DFT results

Q: What does PET-MAD-S 1.6 (machine-learned potential) give for ScInAl2N4 (P2/m)?
A: The cell volume is 80.29 Å³ and the number of formula units Z is 1.